We ran r2SCAN on Y2Sc2CSb2 in No. 139 and found that its avg. Bader charge (Y) is 1.63 e, its avg. Bader charge (Sc) is 1.54 e, its avg. Bader charge (C) is -2.26 e and its avg. Bader charge (Sb) is -2.04 e. We ran r2SCAN on Cs2NaCuF6 in Fm-3m and found that its avg. Bader charge (Cs) is 0.92 e, its avg. Bader charge (Na) is 0.92 e, its avg. Bader charge (Cu) is 1.74 e and its avg. Bader charge (F) is -0.75 e. When La2Mg4FeCu in No. 38 is calculated with r2SCAN, the avg. Bader charge (La) is 0.98 e, the avg. Bader charge (Mg) is 0.90 e, the avg. Bader charge (Fe) is -2.98 e and the avg. Bader charge (Cu) is -2.59 e. We ran r2SCAN on FrIrO3 in No. 194 and found that its avg. Bader charge (Fr) is 0.93 e, its avg. Bader charge (Ir) is 1.89 e and its avg. Bader charge (O) is -0.94 e. We ran r2SCAN on BaCrN3 in P21/m and found that its avg. Bader charge (Ba) is 1.49 e, its avg. Bader charge (Cr) is 1.57 e and its avg. Bader charge (N) is -1.02 e. When BaCa2RuO5 in Immm is calculated with r2SCAN, the avg. Bader charge (Ba) is 1.55 e, the avg. Bader charge (Ca) is 1.56 e, the avg. Bader charge (Ru) is 1.79 e and the avg. Bader charge (O) is -1.29 e. When NaLiCo2Cl6 in C2/c is calculated with r2SCAN+U+rVV10, the avg. Bader charge (Na) is 0.88 e, the avg. Bader charge (Li) is 0.92 e, the avg. Bader charge (Co) is 1.24 e and the avg. Bader charge (Cl) is -0.71 e. When CuAg14Ge in No. 38 is calculated with r2SCAN, the avg. Bader charge (Cu) is 0.12 e, the avg. Bader charge (Ag) is -0.01 e and the avg. Bader charge (Ge) is -0.01 e.